Calculated properties

Compound  Symmetry  Functional  Share of polar phonons in the pure crystal's scattering of holes at 600 K [%]  Conductivity with 10¹⁹ holes per cm³ at 600 K by AMSET [S/cm]  Mobility with 10¹⁹ holes per cm³ at 600 K by AMSET [cm²/(V s)]
Ge2MgO3  Pnma  AMSET without the carriers' screening of phonons (r2SCAN's bands fitted to HSE06's, with spin-orbit coupling)  97  4  3